Calculated properties

formula	symmetry	case	method	remark	result
Y4PdAu3	Pmm2	(010) surface, ending in Y2Au2 over Y2PdAu	DFT (r2SCAN)	-	WF 3.45 eV
Rh2CoSc3	#123	-	DFT (r2SCAN)	-	fractional change in magnetic moment per fractional change in volume 2.35
ZnRu2Zr	#123	-	DFT (r2SCAN)	-	450 nm reflectance 48 %; 550 nm reflectance 39 %; 633 nm reflectance 38 %; 650 nm reflectance 40 %
SbOF3	#74	-	r2SCAN+rVV10 shifted to the HSE06 gap	-	refractive index along the a axis at 589 nm 1.69; n (E ∥ b, λ = 589 nm) 1.61; refractive index along the c axis at 589 nm 1.60
GaInZnO4	#160	Mg(In)	r2SCAN with HSE06 band edges	-	number of unpaired electrons in the +1 charge state 0.00; number of unpaired electrons in the 0 charge state 1; number of unpaired electrons in the -1 charge state 0.00
Sn3MoO6	P6322	-	r2SCAN+rVV10	-	formation energy -1.65 eV atom⁻¹
AuBe/amorphous ZrO2 gate stack	-	-	DFT (r2SCAN)	a learned potential made the glass; this method failed a lab check: effective work function on HfO₂	metal gate effective work function 3.96 eV
AuAsO4	#15	S(O), 8f (0.02, 0.23, 0.07)	r2SCAN with HSE06 band edges	-	E_ZPL (electron capture, initial charge +1) 2.86 eV; lattice relaxation energy for electron capture by the +1 charge state 0.39 eV; mean phonon energy ħω for electron capture at q = +1 52 meV; lower bound on the HR factor for electron capture at charge +1 7.5; classical energy barrier to non-radiative electron capture by the defect in charge state +1 3.91 eV; peak photon energy emitted if electron capture by the +1 charge state is radiative 2.47 eV